DFT results

[r²SCAN] Sc₆Cu₅Al in #65: formation energy = -0.30 eV per atom
[r²SCAN] Ni4Pd3Cu in P4mm: formation energy = 0.01 eV per atom
[HSE] La₂AuAl₇ in #115 (remark: doubtful: it includes the strain energy of another functional's geometry): formation energy = -0.55 eV per atom
[r²SCAN] FrSbF₆ in #148: formation energy = -2.78 eV per atom